Simulation summary

| Formula | Space group | Functional | Result |
|---|---|---|---|
| monoclinic CsRbKH3 | P21/m | r2SCAN+rVV10 | density of states effective mass for electrons 0.59 m_0; CB effective density of states at room temperature 1.1e+19 cm⁻³; splitting between the lowest and second-lowest conduction bands 0.08 eV; effective mass (holes) 1.7 m_0; hole density-of-states effective mass 2.3 m_0; effective DOS N_v (T = 300 K) 8.8e+19 cm⁻³ |
| orthorhombic CaUS3 | Pnma | r²SCAN | density of states effective mass for electrons 4.7 m_0; CB effective density of states at room temperature 2.6e+20 cm⁻³; splitting between the lowest CB and the next like-spin CB 0.00 eV; opposite-spin CB edge relative to the overall CB minimum 0.12 eV; effective mass (holes) 3.9 m_0; hole density-of-states effective mass 4.2 m_0 |
| C5H8N2O2 | Pnma | r2SCAN+rVV10 | density of states effective mass for electrons 14 m_0; CB effective density of states at room temperature 1.3e+21 cm⁻³; splitting between the lowest and second-lowest conduction bands 0.00 eV; effective mass (holes) 3.4 m_0; hole density-of-states effective mass 5.3 m_0; effective DOS N_v (T = 300 K) 3.1e+20 cm⁻³ |
| monoclinic Ag2FeNpO6 | C2/m | r2SCAN+U | density of states effective mass for electrons 8.7 m_0; CB effective density of states at room temperature 6.4e+20 cm⁻³; splitting between the lowest CB and the next like-spin CB 0.07 eV; effective mass (holes) 3.2 m_0; hole density-of-states effective mass 4.7 m_0; effective DOS N_v (T = 300 K) 2.6e+20 cm⁻³ |
| orthorhombic Zn7O2(AsO6)(AsO4) | Imma | r²SCAN | density of states effective mass for electrons 0.28 m_0; CB effective density of states at room temperature 3.6e+18 cm⁻³; splitting between the lowest and second-lowest conduction bands 2.27 eV; effective mass (holes) 1.6 m_0; hole density-of-states effective mass 5.6 m_0; effective DOS N_v (T = 300 K) 3.3e+20 cm⁻³ |
| trigonal CsTmMnBr6 | P312 | r2SCAN+U+rVV10 | density of states effective mass for electrons 3.6 m_0; CB effective density of states at room temperature 1.7e+20 cm⁻³; splitting between the lowest CB and the next like-spin CB 0.01 eV; opposite-spin CB edge relative to the overall CB minimum 0.02 eV; effective mass (holes) 7.3 m_0; hole density-of-states effective mass 6.7 m_0 |
| rhombohedral SrPbAc2O6 | R3 | r²SCAN | density of states effective mass for electrons 0.55 m_0; CB effective density of states at room temperature 1e+19 cm⁻³; splitting between the lowest and second-lowest conduction bands 2.63 eV; effective mass (holes) 2.6 m_0; hole density-of-states effective mass 5.4 m_0; effective DOS N_v (T = 300 K) 3.1e+20 cm⁻³ |
| monoclinic C4H4O4N2 | P21/c | r2SCAN+rVV10 | density of states effective mass for electrons 2.7 m_0; CB effective density of states at room temperature 1.1e+20 cm⁻³; splitting between the lowest and second-lowest conduction bands 0.00 eV; effective mass (holes) 6.0 m_0; hole density-of-states effective mass 8.9 m_0; effective DOS N_v (T = 300 K) 6.6e+20 cm⁻³ |
| Li3NdSe3 | R-3 | r²SCAN | density of states effective mass for electrons 3.3 m_0; CB effective density of states at room temperature 1.5e+20 cm⁻³; splitting between the lowest and second-lowest conduction bands 0.14 eV; effective mass (holes) 0.86 m_0; hole density-of-states effective mass 1.1 m_0; effective DOS N_v (T = 300 K) 2.8e+19 cm⁻³ |
| monoclinic SrPbGeS4 | P21/m | r2SCAN+rVV10 | density of states effective mass for electrons 0.96 m_0; CB effective density of states at room temperature 2.4e+19 cm⁻³; splitting between the lowest and second-lowest conduction bands 0.01 eV; effective mass (holes) 1.2 m_0; hole density-of-states effective mass 1.3 m_0; effective DOS N_v (T = 300 K) 3.7e+19 cm⁻³ |
| tetragonal K2AsOF5 | I4mm | r²SCAN | density of states effective mass for electrons 0.82 m_0; CB effective density of states at room temperature 1.9e+19 cm⁻³; splitting between the lowest and second-lowest conduction bands 3.75 eV; effective mass (holes) 7.4 m_0; hole density-of-states effective mass 12 m_0; effective DOS N_v (T = 300 K) 1e+21 cm⁻³ |
| orthorhombic KPu2Br5 | Immm | r2SCAN+rVV10 | density of states effective mass for electrons 7.1 m_0; CB effective density of states at room temperature 4.7e+20 cm⁻³; splitting between the lowest CB and the next like-spin CB 0.03 eV; effective mass (holes) 11 m_0; hole density-of-states effective mass 16 m_0; effective DOS N_v (T = 300 K) 1.6e+21 cm⁻³ |
| triclinic CsPb2VBr8 | P-1 | r2SCAN+U+rVV10 | density of states effective mass for electrons 9.4 m_0; CB effective density of states at room temperature 7.2e+20 cm⁻³; splitting between the lowest CB and the next like-spin CB 1.01 eV; effective mass (holes) 4.7 m_0; hole density-of-states effective mass 5.0 m_0; effective DOS N_v (T = 300 K) 2.8e+20 cm⁻³ |
| CmVO4 | I41/amd | r²SCAN | density of states effective mass for electrons 1.2 m_0; CB effective density of states at room temperature 3.5e+19 cm⁻³; splitting between the lowest CB and the next like-spin CB 0.53 eV; effective mass (holes) 10 m_0; hole density-of-states effective mass 13 m_0; effective DOS N_v (T = 300 K) 1.2e+21 cm⁻³ |
| trigonal Sr2Zn2O2SeS | P3m1 | r²SCAN | density of states effective mass for electrons 0.28 m_0; CB effective density of states at room temperature 3.8e+18 cm⁻³; splitting between the lowest and second-lowest conduction bands 0.59 eV; effective mass (holes) 0.98 m_0; hole density-of-states effective mass 2.4 m_0; effective DOS N_v (T = 300 K) 9.5e+19 cm⁻³ |
| rhombohedral CsIClF | R3m | r2SCAN+rVV10 | density of states effective mass for electrons 2.2 m_0; CB effective density of states at room temperature 8e+19 cm⁻³; splitting between the lowest and second-lowest conduction bands 3.20 eV; effective mass (holes) 2.1 m_0; hole density-of-states effective mass 5.7 m_0; effective DOS N_v (T = 300 K) 3.5e+20 cm⁻³ |
| orthorhombic CaScPu2O8 | Pmmn | r²SCAN | density of states effective mass for electrons 15 m_0; CB effective density of states at room temperature 1.5e+21 cm⁻³; splitting between the lowest CB and the next like-spin CB 0.00 eV; opposite-spin CB edge relative to the overall CB minimum 0.71 eV; effective mass (holes) 7.6 m_0; hole density-of-states effective mass 13 m_0 |
| cubic MnRh2O4 | Fd-3m | r2SCAN+U | density of states effective mass for electrons 1.4 m_0; CB effective density of states at room temperature 4.1e+19 cm⁻³; splitting between the lowest CB and the next like-spin CB 0.41 eV; effective mass (holes) 4.5 m_0; hole density-of-states effective mass 17 m_0; effective DOS N_v (T = 300 K) 1.8e+21 cm⁻³ |
| trigonal RbInThBr6 | P-31c | r2SCAN+rVV10 | density of states effective mass for electrons 24 m_0; CB effective density of states at room temperature 3e+21 cm⁻³; splitting between the lowest and second-lowest conduction bands 0.00 eV; effective mass (holes) 33 m_0; hole density-of-states effective mass 24 m_0; effective DOS N_v (T = 300 K) 2.9e+21 cm⁻³ |
| monoclinic FrAuSiS3 | C2/m | r2SCAN+rVV10 | density of states effective mass for electrons 1.0 m_0; CB effective density of states at room temperature 2.5e+19 cm⁻³; splitting between the lowest and second-lowest conduction bands 0.51 eV; effective mass (holes) 1.2 m_0; hole density-of-states effective mass 1.1 m_0; effective DOS N_v (T = 300 K) 3.1e+19 cm⁻³ |
| trigonal Rb3HgNi2F9 | P-3m1 | r2SCAN+U | density of states effective mass for electrons 0.70 m_0; CB effective density of states at room temperature 1.5e+19 cm⁻³; splitting between the lowest CB and the next like-spin CB 1.86 eV; effective mass (holes) 4.6 m_0; hole density-of-states effective mass 11 m_0; effective DOS N_v (T = 300 K) 9.4e+20 cm⁻³ |
| monoclinic SrGa2I8 | C2/m | r2SCAN+rVV10 | density of states effective mass for electrons 0.78 m_0; CB effective density of states at room temperature 1.7e+19 cm⁻³; splitting between the lowest and second-lowest conduction bands 0.51 eV; effective mass (holes) 3.5 m_0; hole density-of-states effective mass 7.0 m_0; effective DOS N_v (T = 300 K) 4.7e+20 cm⁻³ |
| rhombohedral RbK2Ag3Bi2 | R-3m | r2SCAN+rVV10 | density of states effective mass for electrons 0.35 m_0; CB effective density of states at room temperature 5.1e+18 cm⁻³; splitting between the lowest and second-lowest conduction bands 0.86 eV; effective mass (holes) 0.68 m_0; hole density-of-states effective mass 4.4 m_0; effective DOS N_v (T = 300 K) 2.3e+20 cm⁻³ |
| orthorhombic cobalt phosphoselenide | Pbca | r²SCAN | density of states effective mass for electrons 1.6 m_0; CB effective density of states at room temperature 5e+19 cm⁻³; splitting between the lowest and second-lowest conduction bands 0.10 eV; effective mass (holes) 0.64 m_0; hole density-of-states effective mass 1.6 m_0; effective DOS N_v (T = 300 K) 4.9e+19 cm⁻³ |
| monoclinic CsSrAsSe4 | P21/m | r2SCAN+rVV10 | density of states effective mass for electrons 0.71 m_0; CB effective density of states at room temperature 1.5e+19 cm⁻³; splitting between the lowest and second-lowest conduction bands 0.33 eV; effective mass (holes) 0.99 m_0; hole density-of-states effective mass 3.2 m_0; effective DOS N_v (T = 300 K) 1.4e+20 cm⁻³ |
| cubic Fr2TlInF6 | Fm-3m | r²SCAN | density of states effective mass for electrons 2.9 m_0; CB effective density of states at room temperature 1.2e+20 cm⁻³; splitting between the lowest and second-lowest conduction bands 1.28 eV; effective mass (holes) 1.3 m_0; hole density-of-states effective mass 3.4 m_0; effective DOS N_v (T = 300 K) 1.6e+20 cm⁻³ |
| monoclinic Fr5NpO6 | C2/m | r2SCAN+rVV10 | density of states effective mass for electrons 33 m_0; CB effective density of states at room temperature 4.7e+21 cm⁻³; splitting between the lowest and second-lowest conduction bands 0.90 eV; effective mass (holes) 2.0 m_0; hole density-of-states effective mass 4.0 m_0; effective DOS N_v (T = 300 K) 2e+20 cm⁻³ |
| orthorhombic AgMnAuO4 | Imma | r2SCAN+U | density of states effective mass for electrons 4.2 m_0; CB effective density of states at room temperature 2.2e+20 cm⁻³; splitting between the lowest CB and the next like-spin CB 0.57 eV; effective mass (holes) 1.6 m_0; hole density-of-states effective mass 3.3 m_0; effective DOS N_v (T = 300 K) 1.5e+20 cm⁻³ |
| monoclinic Ca2[B3O4(OH)4]Cl | P21/c | r²SCAN | density of states effective mass for electrons 0.57 m_0; CB effective density of states at room temperature 1.1e+19 cm⁻³; splitting between the lowest and second-lowest conduction bands 0.51 eV; effective mass (holes) 10 m_0; hole density-of-states effective mass 7.4 m_0; effective DOS N_v (T = 300 K) 5e+20 cm⁻³ |
| rhombohedral ordered Hg0.75Zn0.25Cl2 | R-3m | r2SCAN+rVV10 | density of states effective mass for electrons 0.38 m_0; CB effective density of states at room temperature 6e+18 cm⁻³; splitting between the lowest and second-lowest conduction bands 0.44 eV; effective mass (holes) 2.3 m_0; hole density-of-states effective mass 6.1 m_0; effective DOS N_v (T = 300 K) 3.7e+20 cm⁻³ |
| monoclinic ZnGe2Cl6 | C2/c | r2SCAN+rVV10 | density of states effective mass for electrons 2.1 m_0; CB effective density of states at room temperature 7.6e+19 cm⁻³; splitting between the lowest and second-lowest conduction bands 0.00 eV; effective mass (holes) 1.2 m_0; hole density-of-states effective mass 2.0 m_0; effective DOS N_v (T = 300 K) 7.1e+19 cm⁻³ |
| cubic LaAu3Sc4O12 | Im-3 | r²SCAN | density of states effective mass for electrons 3.0 m_0; CB effective density of states at room temperature 1.3e+20 cm⁻³; splitting between the lowest and second-lowest conduction bands 0.00 eV; effective mass (holes) 1.9 m_0; hole density-of-states effective mass 8.4 m_0; effective DOS N_v (T = 300 K) 6.2e+20 cm⁻³ |